DFT results

With GGA-PBEsol, we obtain for tetragonal MoNi8 (I4/mmm, No. 139) (wavelength: 633, thickness: 10) a mean absorption of a small sphere in water from 400 to 700 nm of 10.2 μm² per μm³, a mean absorption of a small sphere in water from 700 to 1350 nm of 2.4 μm² per μm³ and a mean ε2 of the transitions between bands from 800 to 2500 nm of 73.5.